Calculated properties

Within DFT (r2SCAN), Rh5RuTi6 (Immm) is found to have an E_hull of 36 meV atom⁻¹, a cohesive energy of 5.92 eV atom⁻¹, a DOS at E_F of 0.84 per eV per atom, a band value of the electronic specific heat coefficient of 23.9 mJ/(mol K²) and a D_calc of 8.49 g/cm^3.

Within DFT (r2SCAN), Co5FeS8 (F-43m) is found to have a C_V,m at 50 K of 34 J/(mol K), a C_V,m at 100 K of 127 J/(mol K), a C_V,m at 200 K of 255 J/(mol K), a C_V,m at 298 K of 301 J/(mol K), a C_V,m at 600 K of 336 J/(mol K) and a C_V,m at 1000 K of 344 J/(mol K).